Computed values

Zr3Mo2N6 in P-6m2; DFT (r2SCAN); density 7.54 g cm⁻³; signed distance to the hull of all other phases (positive above) 274 meV/atom; E$_{coh}$ 6.27 eV/atom; DOS(E$_F$) 0.50 per eV per atom
Bi4B18SeS17 in P-3m1; r2SCAN+rVV10; density 3.98 g cm⁻³; signed distance to the hull of all other phases (positive above) 45 meV/atom; E$_{coh}$ 4.86 eV/atom